We ran r²SCAN on tetragonal BeZnBPN₄ (space group No. 82) and found that its volume of the conventional unit cell is 129.6 Å³, its number of formula units Z is 2 and its volume per atom is 8.100 Å³. When orthorhombic V₃Ta₃N₁₀ (space group No. 38) is calculated with LAK, the volume of the conventional unit cell (32 atoms) is 386.4 Å³. When orthorhombic ordered Na₀.₃₇₅Li₀.₆₂₅F (space group No. 22) is calculated with r²SCAN, the volume of the conventional unit cell is 616.3 Å³ and the number of atoms in the cell is 64. We ran PBE on monoclinic Bi₂AuMg₄Sb₃ (space group No. 6) and found that its volume of the conventional unit cell (10 atoms) is 309.1 Å³. When trigonal NbLi₂F₆ (space group No. 162) is calculated with r²SCAN, the volume of the conventional unit cell is 96.18 Å³ and the number of formula units Z is 1. We ran r²SCAN on monoclinic Ni₂La₂Ca (space group No. 10) and found that its volume of the conventional unit cell is 133.5 Å³ and its number of formula units Z is 1. When monoclinic AlGaP₂ (space group No. 11) is calculated with GFN1-xTB (tight binding), the volume of the conventional unit cell is 184.4 Å³, the number of formula units Z is 2 and the volume per atom is 23.06 Å³. When orthorhombic Sc₂Si₂B (space group No. 71) is calculated with r²SCAN, the volume of the conventional unit cell (10 atoms) is 148.8 Å³. When hexagonal ReTiSe₄ (space group No. 187) is calculated with PBE+D3(BJ), the volume of the conventional unit cell (Z = 1) is 121.2 Å³. We ran HISS on V3Cr (space group Immm) (remark: doubtful: it relaxed to a cell whose proportions differ from the given one's by over 8%) and found that its volume of the conventional unit cell (8 atoms) is 99.15 Å³. When CuAuCdSiTe4 (space group I-4) is calculated with HSE06, the volume of the conventional unit cell is 472.0 Å³ and the number of formula units Z is 2. We ran PBE on monoclinic CrVSi₄ (space group No. 3) and found that its volume of the conventional unit cell (18 atoms) is 222.1 Å³ and its volume per atom is 12.34 Å³. We ran r²SCAN on tetragonal YLaMg (space group No. 107) and found that its volume of the conventional unit cell is 753.7 Å³ and its number of atoms in the cell is 24. We ran r2SCAN+rVV10 on rhombohedral lead sesquioxide (space group No. 161) and found that its volume of the conventional unit cell (hexagonal axes, Z = 6) is 453.0 Å³. When cubic PdCo₃N (space group No. 221) is calculated with r²SCAN, the volume of the conventional unit cell (5 atoms) is 54.45 Å³ and the volume per atom is 10.89 Å³. We ran MACE-MPA-0 (machine-learned potential) on tetragonal PtFeTi₂Sb₂ (space group No. 122) and found that its volume of the conventional unit cell is 435.1 Å³ and its number of atoms in the cell is 24.